Calculated properties

We ran DFT (r2SCAN) on Rb2KRhF6 in I4/m and found that its m_e* (DOS) is 6.0 m₀, its conduction band effective density of states N_c at 300 K is 3.6e+20 cm^-3, its energy distance from the lowest conduction band to the next is 0.04 eV, its effective mass of holes is 31 m₀, its valence-band density-of-states effective mass is 38 m₀ and its VB effective density of states at 300 K is 5.9e+21 cm^-3.
We ran DFT (r2SCAN) on cubic Tl2HgPdF6 in Fm-3m, no. 225 and found that its m_e* (DOS) is 0.64 m₀, its conduction band effective density of states N_c at 300 K is 1.3e+19 cm^-3, its separation between the lowest conduction band and the next one of the same spin is 0.88 eV, its effective mass of holes is 1.0 m₀, its valence-band density-of-states effective mass is 2.2 m₀ and its VB effective density of states at 300 K is 8.1e+19 cm^-3.
We ran r2SCAN+rVV10 on triclinic C11H14N2O4 in P-1, no. 2 and found that its m_e* (DOS) is 18 m₀, its conduction band effective density of states N_c at 300 K is 1.9e+21 cm^-3, its energy distance from the lowest conduction band to the next is 0.01 eV, its effective mass of holes is 9.5 m₀, its valence-band density-of-states effective mass is 9.1 m₀ and its VB effective density of states at 300 K is 6.9e+20 cm^-3.
When triclinic SrSbF7 in P-1, no. 2 is calculated with DFT (r2SCAN), the m_e* (DOS) is 0.93 m₀, the conduction band effective density of states N_c at 300 K is 2.3e+19 cm^-3, the energy distance from the lowest conduction band to the next is 0.81 eV, the effective mass of holes is 3.4 m₀, the valence-band density-of-states effective mass is 10 m₀ and the VB effective density of states at 300 K is 8.5e+20 cm^-3.
We ran DFT (r2SCAN) on tetragonal Mg2HfS4 in P4122, no. 91 and found that its m_e* (DOS) is 0.70 m₀, its conduction band effective density of states N_c at 300 K is 1.5e+19 cm^-3, its energy distance from the lowest conduction band to the next is 0.46 eV, its effective mass of holes is 1.5 m₀, its valence-band density-of-states effective mass is 3.5 m₀ and its VB effective density of states at 300 K is 1.6e+20 cm^-3.
When trigonal PbCe2Cl2 in P-3m1, no. 164 is calculated with r2SCAN+rVV10, the m_e* (DOS) is 3.9 m₀, the conduction band effective density of states N_c at 300 K is 1.9e+20 cm^-3, the separation between the lowest conduction band and the next one of the same spin is 0.00 eV, the effective mass of holes is 1.6 m₀, the valence-band density-of-states effective mass is 4.8 m₀ and the VB effective density of states at 300 K is 2.6e+20 cm^-3.
We ran DFT (r2SCAN) on K4TcO5 in I4 and found that its m_e* (DOS) is 14 m₀, its conduction band effective density of states N_c at 300 K is 1.3e+21 cm^-3, its separation between the lowest conduction band and the next one of the same spin is 0.00 eV, its separation between E_c↑ and E_c↓ is 0.32 eV, its effective mass of holes is 47 m₀ and its valence-band density-of-states effective mass is 12 m₀.
We ran r2SCAN+U on orthorhombic uranium(V,VI) oxide in Ama2, no. 40 and found that its m_e* (DOS) is 31 m₀, its conduction band effective density of states N_c at 300 K is 4.3e+21 cm^-3, its separation between the lowest conduction band and the next one of the same spin is 0.00 eV, its separation between E_c↑ and E_c↓ is 0.02 eV, its valence-band density-of-states effective mass is 22 m₀ and its VB effective density of states at 300 K is 2.6e+21 cm^-3.
When monoclinic Na2SrMg(PO4)2 in C2/c, no. 15 is calculated with DFT (r2SCAN), the m_e* (DOS) is 0.47 m₀, the conduction band effective density of states N_c at 300 K is 8.2e+18 cm^-3, the energy distance from the lowest conduction band to the next is 0.83 eV, the effective mass of holes is 6.3 m₀, the valence-band density-of-states effective mass is 12 m₀ and the VB effective density of states at 300 K is 1e+21 cm^-3.
When tetragonal TlBaUSe4 in I4mm, no. 107 is calculated with r2SCAN+rVV10, the m_e* (DOS) is 7.5 m₀, the conduction band effective density of states N_c at 300 K is 5.2e+20 cm^-3, the separation between the lowest conduction band and the next one of the same spin is 0.00 eV, the effective mass of holes is 0.79 m₀, the valence-band density-of-states effective mass is 1.3 m₀ and the VB effective density of states at 300 K is 3.8e+19 cm^-3.
We ran DFT (r2SCAN) on tetragonal K3FeO2 in P41212, no. 92 and found that its m_e* (DOS) is 5.1 m₀, its conduction band effective density of states N_c at 300 K is 2.9e+20 cm^-3, its separation between the lowest conduction band and the next one of the same spin is 0.00 eV, its effective mass of holes is 15 m₀, its valence-band density-of-states effective mass is 17 m₀ and its VB effective density of states at 300 K is 1.7e+21 cm^-3.
When monoclinic Tl2Pu2TiS6 in C2/m, no. 12 is calculated with r2SCAN+rVV10, the m_e* (DOS) is 1.5 m₀, the conduction band effective density of states N_c at 300 K is 4.5e+19 cm^-3, the separation between the lowest conduction band and the next one of the same spin is 0.12 eV, the separation between E_c↑ and E_c↓ is 0.38 eV, the effective mass of holes is 0.77 m₀ and the valence-band density-of-states effective mass is 1.0 m₀.
We ran DFT (r2SCAN) on MgZnS2 in Cm and found that its m_e* (DOS) is 0.24 m₀, its conduction band effective density of states N_c at 300 K is 3e+18 cm^-3, its energy distance from the lowest conduction band to the next is 0.96 eV, its effective mass of holes is 1.2 m₀, its valence-band density-of-states effective mass is 2.9 m₀ and its VB effective density of states at 300 K is 1.2e+20 cm^-3.
When K2Ag2TiTe4 in C222 is calculated with r2SCAN+rVV10, the m_e* (DOS) is 0.91 m₀, the conduction band effective density of states N_c at 300 K is 2.2e+19 cm^-3, the energy distance from the lowest conduction band to the next is 0.30 eV, the effective mass of holes is 0.65 m₀, the valence-band density-of-states effective mass is 0.71 m₀ and the VB effective density of states at 300 K is 1.5e+19 cm^-3.
When monoclinic Cs3NdHo2Se6 in C2/m, no. 12 is calculated with r2SCAN+rVV10, the m_e* (DOS) is 1.2 m₀, the conduction band effective density of states N_c at 300 K is 3.2e+19 cm^-3, the energy distance from the lowest conduction band to the next is 0.49 eV, the effective mass of holes is 0.79 m₀, the valence-band density-of-states effective mass is 1.4 m₀ and the VB effective density of states at 300 K is 4.4e+19 cm^-3.
We ran DFT (r2SCAN) on tetragonal Ca2RhH5 in I4mm, no. 107 and found that its m_e* (DOS) is 1.2 m₀, its conduction band effective density of states N_c at 300 K is 3.4e+19 cm^-3, its energy distance from the lowest conduction band to the next is 1.68 eV, its effective mass of holes is 1.6 m₀, its valence-band density-of-states effective mass is 3.8 m₀ and its VB effective density of states at 300 K is 1.8e+20 cm^-3.
When tetragonal Mg4SnSi in P4/mmm, no. 123 is calculated with DFT (r2SCAN), the m_e* (DOS) is 0.27 m₀, the conduction band effective density of states N_c at 300 K is 3.6e+18 cm^-3, the energy distance from the lowest conduction band to the next is 0.20 eV, the effective mass of holes is 0.31 m₀, the valence-band density-of-states effective mass is 1.0 m₀ and the VB effective density of states at 300 K is 2.6e+19 cm^-3.
We ran r2SCAN+U on trigonal K3USi2O8 in P-3m1, no. 164 and found that its m_e* (DOS) is 7.2 m₀, its conduction band effective density of states N_c at 300 K is 4.9e+20 cm^-3, its separation between the lowest conduction band and the next one of the same spin is 0.03 eV, its separation between E_c↑ and E_c↓ is 0.16 eV, its valence-band density-of-states effective mass is 29 m₀ and its VB effective density of states at 300 K is 4e+21 cm^-3.
When orthorhombic RbK2Sn2Cl7 in Imm2, no. 44 is calculated with r2SCAN+rVV10, the m_e* (DOS) is 1.7 m₀, the conduction band effective density of states N_c at 300 K is 5.6e+19 cm^-3, the energy distance from the lowest conduction band to the next is 0.27 eV, the effective mass of holes is 0.76 m₀, the valence-band density-of-states effective mass is 1.7 m₀ and the VB effective density of states at 300 K is 5.8e+19 cm^-3.
When K2AuPuO6 in I4/mmm is calculated with DFT (r2SCAN), the m_e* (DOS) is 10 m₀, the conduction band effective density of states N_c at 300 K is 7.9e+20 cm^-3, the separation between the lowest conduction band and the next one of the same spin is 0.00 eV, the effective mass of holes is 1.1 m₀, the valence-band density-of-states effective mass is 3.6 m₀ and the VB effective density of states at 300 K is 1.7e+20 cm^-3.
When monoclinic Cs4AgBr2Cl in P2/m, no. 10 is calculated with r2SCAN+rVV10, the m_e* (DOS) is 1.1 m₀, the conduction band effective density of states N_c at 300 K is 2.7e+19 cm^-3, the energy distance from the lowest conduction band to the next is 0.38 eV, the effective mass of holes is 3.2 m₀, the valence-band density-of-states effective mass is 4.5 m₀ and the VB effective density of states at 300 K is 2.4e+20 cm^-3.
We ran DFT (r2SCAN) on tetragonal Ba2CdZnAs2F2 in P-4m2, no. 115 and found that its m_e* (DOS) is 0.37 m₀, its conduction band effective density of states N_c at 300 K is 5.6e+18 cm^-3, its energy distance from the lowest conduction band to the next is 0.97 eV, its effective mass of holes is 0.53 m₀, its valence-band density-of-states effective mass is 2.7 m₀ and its VB effective density of states at 300 K is 1.1e+20 cm^-3.
We ran r2SCAN+rVV10 on monoclinic Na2YSbSe4 in P2/m, no. 10 and found that its m_e* (DOS) is 0.55 m₀, its conduction band effective density of states N_c at 300 K is 1e+19 cm^-3, its energy distance from the lowest conduction band to the next is 0.76 eV, its effective mass of holes is 0.47 m₀, its valence-band density-of-states effective mass is 0.64 m₀ and its VB effective density of states at 300 K is 1.3e+19 cm^-3.
We ran r2SCAN+U on triclinic Lu2MgWO6 in P1, no. 1 and found that its m_e* (DOS) is 11 m₀, its conduction band effective density of states N_c at 300 K is 9.4e+20 cm^-3, its separation between the lowest conduction band and the next one of the same spin is 0.82 eV, its effective mass of holes is 13 m₀, its valence-band density-of-states effective mass is 13 m₀ and its VB effective density of states at 300 K is 1.1e+21 cm^-3.